Q: What does HSE06+SOC give for Ca3VN3 (Cmcm, orthorhombic)?
A: The undoped carriers of each sign (900 K) is 7.2e+15 per cm³.

Task: estimate the r²SCAN with HSE06 band edges result for the CdSe(10-10)/WC interface (remark: this method failed a lab check: a barrier's change between two contacts on one III–V crystal; this method failed a lab check: a barrier's change between two nitrides or other such compounds on Si or Ge).
Answer: electron barrier -0.183 eV and hole barrier 1.60 eV